Formula & Symmetry & Functional & Result \\
\hline
Al$_4$GeSb$_2$Te & I$\bar{4}$2m & HSE06+D3 & unit cell volume 431.0 Å³; number of atoms in the cell 16 \\
Fe2P-type Pt2Ge & P-62m & HSE06+D3 & unit cell volume (Z = 3) 131.8 Å³ \\
V-Mn compound VMn$_3$ & Immm & OFR2 & unit cell volume 88.88 Å³; number of atoms in the cell 8 \\
yttrium aluminum tantalum oxide Y$_3$Al$_3$Ta$_2$O$_{14}$ & C2 & MACE-MPA-0 (machine-learned potential) & unit cell volume 622.7 Å³; number of formula units Z 2 \\
aluminum molybdenum oxide Al$_2$MoO$_5$ & C2/c & r2SCAN meta-GGA & unit cell volume (160 atoms) 1512 Å³ \\
HgGaAlSe$_3$Te & P1 & HSE06 hybrid DFT & unit cell volume 195.3 Å³; number of atoms in the cell 7 \\
PdB$_2$SiO$_6$ & R$\bar{3}$ & GAM & unit cell volume (hexagonal axes, Z = 3) 278.8 Å³; volume per atom 9.292 Å³ \\
Sr2ScTaO6 & P4/mmm & r2SCAN meta-GGA & unit cell volume 133.7 Å³; number of formula units Z 1 \\
Sr$_{13}$Nd$_3$Al$_8$Ta$_8$O$_{48}$ & P1 & r2SCAN meta-GGA & unit cell volume 944.8 Å³; number of formula units Z 1; volume per atom 11.81 Å³ \\
tin zinc oxide Sn$_3$ZnO$_4$ & Pm$\bar{3}$m & GGA-PBE & unit cell volume 123.0 Å³; number of formula units Z 1 \\
tin silicide SnSi$_5$ & Imm2 & DFT-LDA & unit cell volume (12 atoms) 257.3 Å³ \\
titanium palladium silicide TiPdSi & P4/nmm & MACE-MPA-0 (machine-learned potential) & unit cell volume (Z = 2) 93.89 Å³; volume per atom 15.65 Å³ \\
SnGe$_2$Te$_3$ & I4/mmm & GGA-PBEsol & unit cell volume 331.2 Å³; number of formula units Z 2; volume per atom 27.60 Å³ \\
Th-Pt-In compound Th$_2$Pt$_2$In & P4/mbm & GGA-PBE & unit cell volume 243.5 Å³; number of atoms in the cell 10 \\
graphite (C) & P63/mmc & vdW-DF2 & unit cell volume (4 atoms) 37.40 Å³ \\
Ti-Ru-Al compound TiRuAl$_5$ & P4/mmm & GGA-PBEsol & unit cell volume 111.5 Å³; number of atoms in the cell 7 \\
LiCoSbO4 & P4122 & r²SCAN+U & unit cell volume 311.9 Å³; number of formula units Z 4; volume per atom 11.14 Å³ \\
Zn2AuCu & P4/mmm & DFT-LDA & unit cell volume 53.52 Å³; number of formula units Z 1 \\
BaTaNO$_2$ & Imma & r2SCAN meta-GGA & unit cell volume 277.8 Å³; number of formula units Z 4; volume per atom 13.89 Å³ \\
TiTa & P3m1 & GGA-PBEsol & unit cell volume 104.5 Å³; number of atoms in the cell 6 \\
Sc$_4$InB$_2$N$_7$ & Cm & GGA-PBE & unit cell volume 331.5 Å³; number of atoms in the cell 28 \\
CuZnSTe & R3m & r2SCAN meta-GGA & unit cell volume (hexagonal axes) 265.0 Å³; number of atoms in the cell 12 \\
Li$_7$Sr$_3$Mg$_3$O$_3$F$_{13}$ & P4/nmm & r2SCAN meta-GGA & unit cell volume 634.5 Å³; number of atoms in the cell 58 \\
TiMn4Ga & F-43m & GGA-PBEsol & unit cell volume (Z = 4) 285.3 Å³ \\